HfScTi2P2 (P4mm) by vdW-DF (remark: doubtful: it includes the strain energy of another functional's geometry) → energy of mixing from ScTiP and HfTiP in the P4/nmm structure -2.282 meV/atom